{"compound": "CaZnAsI", "space_group": "R-3m", "method": "PBEsol+D3(BJ)", "lowest zone-center optical phonon frequency (negative if imaginary) [cm^-1]": 32.41}
{"compound": "MgCuF4", "space_group": "P21/c", "system": "in the MgAgF4 lattice", "method": "r2SCAN meta-GGA", "magnetization M [Bohr magnetons per atom]": 0.17}
{"compound": "CdMg2ZnS4", "space_group": "P3m1", "method": "AM05", "remark": "without LO-TO splitting", "ω_max(Γ) [cm^-1]": 380}
{"compound": "Ag2CrCl6", "space_group": "P-1", "method": "r2SCAN+U+rVV10", "magnetization M [Bohr magnetons per atom]": 0.00}
{"compound": "Immm Nb3B4(001) on Fd-3m PrMg2(111)", "method": "r2SCAN+rVV10", "work of separation [J m⁻²]": 2.77, "minimum interfacial distance [Å]": 2.92, "work function difference (Nb3B4 minus PrMg2) [eV]": 1.11}
{"compound": "GeVO4", "space_group": "I41md", "method": "r2SCAN+U", "ab-plane hole mass [m₀]": 6.3, "hole effective mass along the c axis [m₀]": 6.5}
{"compound": "BaIr2P2", "space_group": "I4/mmm", "method": "r2SCAN meta-GGA", "lattice vibrational free energy at 50 K [meV atom⁻¹]": 35, "lattice vibrational free energy at 100 K [meV atom⁻¹]": 30, "lattice vibrational free energy at 200 K [meV atom⁻¹]": 10, "lattice vibrational free energy at 298 K [meV atom⁻¹]": -19, "lattice vibrational free energy at 600 K [meV atom⁻¹]": -153, "lattice vibrational free energy at 1000 K [meV atom⁻¹]": -389}
{"compound": "amorphous La60Ga40 oxide", "method": "r2SCAN+rVV10", "remark": "a learned potential made the glass; this method failed its lab check; its conductivities tend to be low", "thermal conductivity (Allen-Feldman, 100 K) [W/(m·K)]": 0.411, "thermal conductivity (Allen-Feldman, 150 K) [W/(m·K)]": 0.532, "thermal conductivity (Allen-Feldman, 200 K) [W/(m·K)]": 0.610, "thermal conductivity (Allen-Feldman, 250 K) [W/(m·K)]": 0.662, "thermal conductivity (Allen-Feldman, 400 K) [W/(m·K)]": 0.739, "thermal conductivity (Allen-Feldman, 500 K) [W/(m·K)]": 0.761}
{"compound": "zinc-blende ZnS", "space_group": "F-43m", "system": "wavelength: 193", "method": "HSE06 with independent particles, at long wavelengths", "independent-particle refractive index n(λ → ∞) from the HSE06 band structure": 2.22, "HSE06 independent-particle birefringence in the long-wavelength limit": 0.000, "observed": "refractive index 2.25 (zincblende, at 10600 nm); ZnS (wurtzite, P63mc): size of the birefringence 0.004 (single crystal, at 1400 nm)"}
{"compound": "C10H24Mn2O14", "space_group": "P-1", "method": "r2SCAN+rVV10", "Pugh's ratio B/G": 2.20, "longitudinal speed of sound [km/s]": 4.73, "sound velocity vT (shear mode) [km/s]": 2.52, "average elastic wave velocity vm [km/s]": 2.81, "T_Debye [K]": 409, "minimum lattice thermal conductivity [W/(m·K)]": 1.3}
{"compound": "GeGaSbSe", "system": "nanosheet", "method": "r2SCAN meta-GGA", "remark": "doubtful", "valence band maximum below the vacuum level [eV]": 5.14}
{"compound": "LiFeHf2O6", "space_group": "R3", "system": "on the lattice of LiFeTi2O6", "method": "DFT (PBEsol)", "largest local magnetic moment (spin contribution) [μB]": 3.824}
{"compound": "SrAcIn", "space_group": "P63/mmc", "method": "r2SCAN meta-GGA", "magnetization M [Bohr magnetons per atom]": 0.00}
{"compound": "BeAlRhSe4", "space_group": "Imma", "method": "r2SCAN meta-GGA", "density [g/cc]": 5.65, "signed distance to the hull of all other phases (positive above) [meV atom⁻¹]": 38, "cohesive energy [eV per atom]": 4.06}
{"compound": "Cu2ZnCl4", "space_group": "P-42m", "method": "DFT-LDA", "hole eff. mass (directional harmonic avg.) [m₀]": 1.354, "shear modulus (VRH average) [GPa]": 13.33, "Hill Young's modulus EH [GPa]": 35.74, "elastic tensor component C11 [GPa]": 47.31, "elastic tensor component C12 [GPa]": 29.76}
{"compound": "Al2Se3", "space_group": "Cc", "system": "Ti substituting for Al, 4a (0.03, 0.25, 0.5)", "method": "HSE06 hybrid DFT", "(+/0) donor level above the valence band [eV]": 0.73, "(+/0) donor level below the conduction band [eV]": 2.24, "(0/−) acceptor level above the valence band [eV]": 2.04, "(0/−) acceptor level below the conduction band [eV]": 0.93}
{"compound": "Mg3Se2S", "space_group": "Cc", "system": "vacancy on the S sublattice", "method": "r2SCAN+rVV10 with HSE06 band edges", "ZPL energy for hole capture by the 0 charge state [eV]": 1.95, "avg. phonon energy (h⁺ capture at q = 0) [meV]": 27}
{"compound": "Al2O3/Hf3Os interface", "method": "r2SCAN with HSE06 band edges", "remark": "a learned potential made the glass; doubtful", "Schottky barrier Φp [eV]": 4.867}
{"compound": "Ca2Ni3(001) surface", "space_group": "Cmce", "system": "terminated by a half layer of Ni, with Ca beneath", "method": "r2SCAN meta-GGA", "work function φ [eV]": 2.82}
{"compound": "BaZn5", "space_group": "P6/mmm", "method": "r2SCAN meta-GGA", "unscreened Drude plasma frequency ħω_p [eV]": 5.43, "smallest principal value of unscreened ħω_p [eV]": 5.02, "position of the lowest plasmon resonance [eV]": 10.82, "localized surface plasmon resonance quality factor −ε1/ε2 at 633 nm": 0.19, "absorptance averaged over the solar spectrum in the opaque limit [%]": 32, "VLT (10 nm film) [%]": 15}
{"compound": "berlinite (AlPO4)", "system": "N substituting for O, multiplicity 6, Wyckoff letter c, fractional position 0.16, 0.74, 0.78", "method": "HSE06 hybrid DFT", "(+/0) donor level above the valence band [eV]": 1.34, "(+/0) donor level below the conduction band [eV]": 6.37, "(0/−) acceptor level above the valence band [eV]": 3.66, "(0/−) acceptor level below the conduction band [eV]": 4.05}
{"compound": "Cu3Se2S", "space_group": "Cc", "method": "HSE06 hybrid DFT", "theoretical electronic band gap [eV]": 0.00}
{"compound": "Hf4AuGaC2", "space_group": "P-6m2", "method": "r2SCAN meta-GGA", "Im ε_inter at ħω = 3 eV": 12, "Im ε_inter at ħω = 5 eV": 8.1}
{"compound": "TlYTe2(10-14) surface", "space_group": "R-3m", "system": "Te-terminated, with TlY beneath, from the bulk band edges", "method": "r2SCAN+rVV10", "CBM depth below vacuum [eV]": 3.27}